First-principles data

r2SCAN with HSE06 band edges predicts that a substitutional Ni impurity at the Mg site in Ag2MgSiS4 [No. 82] (remark: further charges may be stable) has a zero phonon line (hole capture at charge -1) of 2.01 eV, a relaxation energy (hole capture at charge -1) of 0.22 eV, a mean phonon energy (hole capture at charge -1) of 39 meV, a lower bound on the Huang Rhys factor (hole capture at charge -1) of 5.7, a classical barrier to nonradiative capture (hole capture at charge -1) of 3.55 eV and an emission peak if radiative (hole capture at charge -1) of 1.78 eV.